Computed values

compound; symmetry; case; functional; remark; result; lab value
Cs₂PtF₆; #164; free carriers (electrons); HSE06 with spin–orbit coupling; The electrons are so heavy that they may hop rather than move in bands, which the calculation assumes; "(S²σ/τ)_max at T = 300 K 9.8 ×10¹⁰ W/(m K² s); (S²σ/τ)_max at T = 600 K 9.7 ×10¹⁰ W/(m K² s); (S²σ/τ)_max at T = 900 K 8.0 ×10¹⁰ W/(m K² s)"; -
Ta₂Co₃Ge; #194; -; r2SCAN; -; "per-atom electron population of the occupied Ta(5d) states 4.1; E_F-referenced center of mass of the occupied Ta 5d partial DOS -2.76 eV; per-atom electron population of the occupied Co(3d) states 7.9; E_F-referenced center of mass of the occupied Co 3d partial DOS -2.19 eV; per-atom electron population of the occupied Ge(4s) states 1.3; E_F-referenced center of mass of the occupied Ge 4s partial DOS -10.30 eV"; -
HfCu₈In₃; #160; -; r2SCAN; -; "σ_abs/V for a small spherical nanoparticle in water at λ = 400–700 nm 13 μm²/μm³; σ_abs/V for a small spherical nanoparticle in water at λ = 700–1350 nm 2.5 μm²/μm³"; -
MgZn₂O₃; #156; uniaxial strain ∥ [112̄0]: +2.4%, transverse dimensions constant; PBEsol; doubtful; ε_s 9.0; -
BiScS₃; #62; -; an optimally tuned hybrid (PBE-based, with a spin-orbit correction); -; theoretical energy difference ΔE_g between the smallest direct and fundamental band gaps using the optimally tuned (OT) hybrid 0.35 eV; -
C₈H₁₆CuIN₂; #20; -; r2SCAN+rVV10; -; density 2.01 g/cm^3; -
Fe₂Mo(101̄0) surface; #194; t_film = 4.0 Å; HSE06; -; "electronic density of states near the Fermi level (within about 0.2 eV) 0.483 states/eV per atom; spin polarisation of the electronic states near the Fermi level -27.65 %; largest local magnetic moment (spin contribution) 3.373 μB"; -
10H-ZnS; -; substitutional Cl on the S site, 2b position, fractional coordinates 1/3, 2/3, 0.18; HSE06; -; "transition level ε(+1/0) measured from the VBM 3.34 eV; transition level ε(+1/0) measured down from the CBM 0.04 eV"; ZnS (phase not stated): defect level below the conduction band 0.1 eV (for Cl, donor, Cl on S site), defect level below the conduction band 100 meV (for Cl, donor, anion site)